DFT results

r²SCAN gives a C_i center in Ti–O glass (33.3 at.% Ti and 66.7 at.% O) (site-averaged, E_F at VBM, referenced to graphite) (remark: the same calculation in HSE06 failed its lab check; a learned potential made the glass) a formation energy (charge +4) of -7.04 eV, a formation energy (charge +3) of -4.29 eV, a formation energy (charge +2) of -2.21 eV and a formation energy (charge 0) of 3.36 eV.